First-principles data

Sc3AsSe2 (space group Immm), (011) surface, ending in half a plane of Sc over Se, Sc and As; r2SCAN; tensile surface stress averaged over directions: 0.3 N/m
Ba2Sn3O8 (space group C2/m), (31-1) surface, ending in O over O and Sn; r2SCAN; tensile surface stress averaged over directions: 0.4 N/m
CsCuUSe3 (space group Cmcm), (010) surface, ending in Cs over 2 Se; r2SCAN+rVV10; tensile surface stress averaged over directions: 0.0 N/m
tetragonal rutile VO2, (100) slab, terminated by O over V; r2SCAN; tensile surface stress averaged over directions: -0.6 N/m
Zn6PtCa2 (space group #164), (10-11) slab, terminated by Ca over Zn; r2SCAN; tensile surface stress averaged over directions: 0.5 N/m
Zr4C3O (space group #65), (110) slab, terminated by a half-occupied layer of CO over 2 Zr; r2SCAN; tensile surface stress averaged over directions: -1.1 N/m
FeB-type LaSi (space group #62), (100) slab, terminated by La over Si; r2SCAN; tensile surface stress averaged over directions: 1.5 N/m
Rb5GeP3 (space group Pnma), (100) surface, ending in Rb over Rb and P; r2SCAN+rVV10; tensile surface stress averaged over directions: 0.5 N/m